Computed values

r2SCAN run on Ba9Mg4H (I4/m) finished: EFG tensor eigenvalue V_zz for Mg = -0.51 ×10²¹ V/m², asymmetry parameter of the electric field gradient at Mg = 0.52, magnitude of C_Q(Mg) = 2.44 MHz, highest NQR transition frequency for Mg = 0.699 MHz, EFG tensor eigenvalue V_zz for H = -0.03 ×10²¹ V/m²
r2SCAN run on ordered YbGe0.75Si0.25 (Pmm2) finished: partial DOS of Yb 5d states at E_F per eV and Yb atom = 0.61, partial DOS of Yb 4f states at E_F per eV and Yb atom = 0.96, partial DOS of Ge 4s states at E_F per eV and Ge atom = 0.018, partial DOS of Ge 4p states at E_F per eV and Ge atom = 0.22, partial DOS of Si 3p states at E_F per eV and Si atom = 0.21